Computed values

At the r²SCAN level, the (111) surface of tetragonal Ti4Cr2InSn (P-4m2) shows a surface formation energy of 1.84 J/m².
According to r²SCAN, monoclinic NaLi2NbSi4O12 (P2_1) has a formation enthalpy of -2.86 eV per atom.